Computed values

With r2SCAN+rVV10, we obtain for Ba2Ag4GeBi3 (space group P-4m2) a states at the Fermi level per eV per atom of its element (Ba 5d) of 0.29, a states at the Fermi level per eV per atom of its element (Ag 4d) of 0.094, a states at the Fermi level per eV per atom of its element (Ge 4s) of 0.030, a states at the Fermi level per eV per atom of its element (Ge 4p) of 0.71, a states at the Fermi level per eV per atom of its element (Bi 6s) of 0.020 and a states at the Fermi level per eV per atom of its element (Bi 6p) of 0.58.